rhombohedral RbBa2Ni2F9 (R3m, rhombohedral) by r2SCAN+U -> electrons per atom (filled shells, Rb 4p) 6.0, band centre from the valence band top (filled shells, Rb 4p) -7.65 eV, electrons per atom (filled shells, Ba 5p) 5.9, band centre from the valence band top (filled shells, Ba 5p) -9.71 eV, electrons per atom (filled shells, Ni 3d) 8.2, band centre from the valence band top (filled shells, Ni 3d) -1.47 eV
BaMo2O2(P2O7)2 (P21/c) by r2SCAN+U -> electrons per atom (filled shells, Ba 5p) 5.9, band centre from the valence band top (filled shells, Ba 5p) -10.52 eV, electrons per atom (filled shells, Mo 4d) 3.5, band centre from the valence band top (filled shells, Mo 4d) -4.44 eV, electrons per atom (filled shells, P 3p) 1.1, band centre from the valence band top (filled shells, P 3p) -6.02 eV